We ran r2SCAN+rVV10 on amorphous Ta52Ba19Ga17Ge12 oxide (remark: a learned potential made the glass) and found that its vibrational entropy at 300 K is 2.62 k_B per atom and its zero-point energy is 68.7 meV/atom.
We ran r2SCAN+rVV10 on melt-quenched amorphous Ti₀.₇₉Pb₀.₂₁O₁.₇₉ (remark: a learned potential made the glass) and found that its vibrational entropy at 300 K is 2.44 k_B per atom and its zero-point energy is 68.9 meV/atom.
We ran r2SCAN+rVV10 on non-crystalline 70ZnO-30SiO2 (mol%) (remark: a learned potential made the glass) and found that its vibrational entropy at 300 K is 2.42 k_B per atom and its zero-point energy is 75.6 meV/atom.
We ran r2SCAN+rVV10 on melt-quenched amorphous Ta₀.₅₅Hf₀.₄₅O₂.₂₇ (remark: a learned potential made the glass) and found that its vibrational entropy at 300 K is 2.47 k_B per atom and its zero-point energy is 70.1 meV/atom.
We ran r2SCAN+rVV10 on amorphous Al76Hf17Si7 oxynitride with 8% N (remark: a learned potential made the glass) and found that its vibrational entropy at 300 K is 1.71 k_B per atom and its zero-point energy is 88.0 meV/atom.
We ran r2SCAN+rVV10 on amorphous Ge23Sb6Se47S24 (remark: a learned potential made the glass) and found that its vibrational entropy at 300 K is 4.56 k_B per atom and its zero-point energy is 32.2 meV/atom.
We ran r2SCAN+rVV10 on melt-quenched amorphous Si₀.₉₅Ti₀.₀₅Ox (remark: a learned potential made the glass; the cells have voids) and found that its vibrational entropy at 300 K is 1.70 k_B per atom and its zero-point energy is 104 meV/atom.
When melt-quenched amorphous C-Si (11 at.% Si, balance C, density 3.020 g/cm³) is calculated with r2SCAN+rVV10 (remark: a learned potential made the glass), the vibrational entropy at 300 K is 0.675 k_B per atom and the zero-point energy is 153 meV/atom.
We ran r²SCAN on a-Ni₀.₆₆Si₀.₂₇P₀.₀₇ (remark: a learned potential made the glass; some cells are partly ordered) and found that its vibrational entropy at 300 K is 3.25 k_B per atom and its zero-point energy is 43.4 meV/atom.
When amorphous As44Se56 is calculated with r2SCAN+rVV10 (remark: a learned potential made the glass), the vibrational entropy at 300 K is 5.02 k_B per atom and the zero-point energy is 26.3 meV/atom.
When melt-quenched amorphous Si-N (44 at.% N, balance Si, density 2.608 g/cm³) is calculated with r2SCAN+rVV10 (remark: a learned potential made the glass), the vibrational entropy at 300 K is 1.50 k_B per atom and the zero-point energy is 95.6 meV/atom.
When melt-quenched amorphous Al₀.₅₈Si₀.₂₅Ti₀.₁₁La₀.₀₆O₁.₆₈ is calculated with r2SCAN+rVV10 (remark: a learned potential made the glass), the vibrational entropy at 300 K is 1.74 k_B per atom and the zero-point energy is 90.8 meV/atom.
When melt-quenched amorphous silicon magnesium oxynitride (Mg/(Si+Mg) = 0.36, N/(N+O) = 0.63) is calculated with r2SCAN+rVV10 (remark: a learned potential made the glass), the vibrational entropy at 300 K is 1.53 k_B per atom and the zero-point energy is 98.5 meV/atom.
When amorphous Ge30As5Se65 is calculated with r2SCAN+rVV10 (remark: a learned potential made the glass), the vibrational entropy at 300 K is 4.79 k_B per atom and the zero-point energy is 28.5 meV/atom.
We ran r2SCAN+rVV10 on melt-quenched amorphous In₀.₅₁Ge₀.₂₂Si₀.₁₄Zn₀.₁₃O₁.₆₁ (remark: a learned potential made the glass) and found that its vibrational entropy at 300 K is 2.44 k_B per atom and its zero-point energy is 71.6 meV/atom.
When melt-quenched amorphous hafnium zirconium oxide (Zr/(Hf+Zr) = 0.13) is calculated with r2SCAN+rVV10 (remark: a learned potential made the glass), the vibrational entropy at 300 K is 2.42 k_B per atom and the zero-point energy is 67.6 meV/atom.
We ran r2SCAN+rVV10 on melt-quenched amorphous Ge₀.₃₈Se₀.₃₆Sb₀.₂₆ (remark: a learned potential made the glass) and found that its vibrational entropy at 300 K is 4.99 k_B per atom and its zero-point energy is 25.1 meV/atom.
When melt-quenched amorphous hafnium aluminum silicon oxynitride (Al/(Hf+Al+Si) = 0.17, Si/(Hf+Al+Si) = 0.15, N/(N+O) = 0.5) is calculated with r2SCAN+rVV10 (remark: a learned potential made the glass), the vibrational entropy at 300 K is 2.19 k_B per atom and the zero-point energy is 77.6 meV/atom.
When melt-quenched amorphous silicon-carbon-nitrogen-hydrogen (8 at.% Si, 63 at.% C, 7 at.% N and 22 at.% H, density 1.987 g/cm³) is calculated with r2SCAN+rVV10 (remark: a learned potential made the glass), the vibrational entropy at 300 K is 0.846 k_B per atom and the zero-point energy is 182 meV/atom.
When amorphous Co53Fe27B12Si8 is calculated with r²SCAN (remark: a learned potential made the glass), the vibrational entropy at 300 K is 3.18 k_B per atom and the zero-point energy is 44.9 meV/atom.
When melt-quenched amorphous Te-Ge-Sb (27.3 at.% Ge and 18.2 at.% Sb, balance Te) is calculated with r2SCAN+rVV10 (remark: a learned potential made the glass), the vibrational entropy at 300 K is 5.74 k_B per atom and the zero-point energy is 19.3 meV/atom.
We ran r2SCAN+rVV10 on melt-quenched amorphous S₀.₇₉As₀.₂₁ (remark: a learned potential made the glass) and found that its vibrational entropy at 300 K is 4.03 k_B per atom and its zero-point energy is 40.4 meV/atom.
When amorphous B69H21N10 at 1.824 g/cm³ is calculated with r2SCAN+rVV10 (remark: a learned potential made the glass; the alloy has partly unmixed), the vibrational entropy at 300 K is 0.802 k_B per atom and the zero-point energy is 157 meV/atom.
We ran r2SCAN+rVV10 on melt-quenched amorphous Hf₀.₆₁Ti₀.₃₉O₂ (remark: a learned potential made the glass) and found that its vibrational entropy at 300 K is 2.27 k_B per atom and its zero-point energy is 70.9 meV/atom.
We ran r2SCAN+rVV10 on melt-quenched amorphous silicon-carbon-hydrogen (13 at.% Si, 73 at.% C and 14 at.% H, density 2.051 g/cm³) (remark: a learned potential made the glass) and found that its vibrational entropy at 300 K is 0.902 k_B per atom and its zero-point energy is 166 meV/atom.
We ran r²SCAN on a-Mo₀.₅₂Ta₀.₂₆Si₀.₂₂ (remark: a learned potential made the glass) and found that its vibrational entropy at 300 K is 3.80 k_B per atom and its zero-point energy is 36.0 meV/atom.
We ran r2SCAN+rVV10 on melt-quenched amorphous Ta₀.₄₄Hf₀.₃₂Y₀.₂₄O₂.₁ (remark: a learned potential made the glass) and found that its vibrational entropy at 300 K is 2.47 k_B per atom and its zero-point energy is 68.1 meV/atom.
We ran r²SCAN on a-Fe₀.₆₇Ta₀.₂Co₀.₁₃ (remark: a learned potential made the glass; some cells are partly ordered) and found that its vibrational entropy at 300 K is 3.78 k_B per atom and its zero-point energy is 34.5 meV/atom.
We ran r2SCAN+rVV10 on melt-quenched amorphous Zr₀.₃₁Hf₀.₂₈Ta₀.₂₃Ti₀.₁₈O₂.₁₂ (remark: a learned potential made the glass) and found that its vibrational entropy at 300 K is 2.31 k_B per atom and its zero-point energy is 70.5 meV/atom.
When melt-quenched amorphous Ge₀.₄Se₀.₃₈As₀.₂₂ is calculated with r2SCAN+rVV10 (remark: a learned potential made the glass), the vibrational entropy at 300 K is 4.63 k_B per atom and the zero-point energy is 27.9 meV/atom.
When melt-quenched amorphous Ta₀.₇₆Ba₀.₁₅Ge₀.₀₉O₂.₂₃ is calculated with r2SCAN+rVV10 (remark: a learned potential made the glass), the vibrational entropy at 300 K is 2.59 k_B per atom and the zero-point energy is 69.8 meV/atom.
When melt-quenched amorphous InWOx (In:W = 92:8) is calculated with r2SCAN+rVV10 (remark: a learned potential made the glass), the vibrational entropy at 300 K is 2.68 k_B per atom and the zero-point energy is 61.5 meV/atom.